## HfMo4Se10 in P-3m1
optB88-vdW results
remark: doubtful: it includes the strain energy of another functional's geometry
energy of formation: -0.57 eV/atom

## C15H13ClO5 in P-1
r2SCAN+rVV10 results
energy of formation: -0.29 eV/atom

## La32Ni24Rh8H in Fmm2, spin polarization neglected
DFT-r2SCAN results
energy of formation: -0.40 eV/atom

## CsTaAs2O8 in C2/m
DFT-HSE06 results
energy of formation: -1.94 eV/atom

## SrAg2Sn2 in I4/mmm
DFT-r2SCAN results
energy of formation: -0.29 eV/atom

## Pd5Pt in P-62m
RPA@PBEsol results
remark: doubtful: it includes the strain energy of another functional's geometry
energy of formation: 0.01 eV/atom

## LiAlSi in F-43m
DFT-r2SCAN results
energy of formation: -0.25 eV/atom

## V3Te4Se2 in C2/m
r2SCAN+rVV10 results
energy of formation: -0.59 eV/atom

## La2NiAg3 in Pmm2
DFT-r2SCAN results
energy of formation: -0.24 eV/atom

## C4H9NO4S in Pc
SevenNet-l3i5+D3(BJ) (machine-learned potential) results
energy of formation: -0.63 eV/atom

## RbSrAs in P4/nmm
r2SCAN+rVV10 results
energy of formation: -0.97 eV/atom

## K2SnMg2Te4 in C2/m
PET-OMat-S (machine-learned potential) results
energy of formation: -0.84 eV/atom

## Zn3Ge5 in R-3m
DFT-HSE06 results
remark: doubtful: it includes the strain energy of another functional's geometry
energy of formation: 0.33 eV/atom

## Cs2ThBr4Cl2 in C2/m
r2SCAN+rVV10 results
energy of formation: -2.23 eV/atom

## Tl2Ac2US6 in C2/m
r2SCAN+rVV10 results
energy of formation: -1.70 eV/atom

## Tl2(C2H2O4)(C2O4) in P2_1/c
r2SCAN+rVV10 results
energy of formation: -1.12 eV/atom

## Sr3Ag2Sn7 in P2/m
DFT-r2SCAN results
energy of formation: -0.41 eV/atom

## Cs3Cd2Cl7 in I4/mmm
r2SCAN+D3(BJ) results
energy of formation: -1.94 eV/atom

## Eu4Cl9 in C2/c
r2SCAN+rVV10 results
energy of formation: -2.82 eV/atom

## HgSbO2I in P2_1/m
DFT-r2SCAN results
energy of formation: -0.91 eV/atom

## LiThRh2 in P4/mmm
DFT-PBEsol results
energy of formation: -0.66 eV/atom

## PbSiO3 in P2/c
BEEF-vdW results
energy of formation: -2.20 eV/atom
experiment: formation enthalpy = -1144.9 kJ/mol (alamosite, 298.15 K)

## V6InSn in Pm-3
DFT-r2SCAN results
energy of formation: 0.01 eV/atom

## SrHfF6 in R-3m
DFT (LDA) results
energy of formation: -4.02 eV/atom

## LuScSi in I4/mmm
MACE-MPA-0 (machine-learned potential) results
energy of formation: -0.63 eV/atom

## B7NP6 in I-4m2
PET-MAD-S 1.6 (machine-learned potential) results
energy of formation: -0.40 eV/atom

## BiInS3 in P2_1/m
r2SCAN+rVV10 results
energy of formation: -0.59 eV/atom

## Sn7Si3 in R3m
DFT-PBEsol results
energy of formation: 0.11 eV/atom

## Mn2ZnC in R3m
DFT (LDA) results
remark: doubtful: it includes the strain energy of another functional's geometry
energy of formation: -0.06 eV/atom

## Hf3SnSe6Te2 in Cm
BEEF-vdW results
remark: doubtful: it includes the strain energy of another functional's geometry
energy of formation: -0.93 eV/atom

## MgZnPN3 in Cm, 1 + 1 superlattice
PET-OMat-S (machine-learned potential) results
energy of formation: -0.72 eV/atom

## HgCl in I4/mmm
DFT-PBE results
energy of formation: -0.59 eV/atom
experiment: formation enthalpy = -265 kJ/mol for Hg2Cl2 (298 K)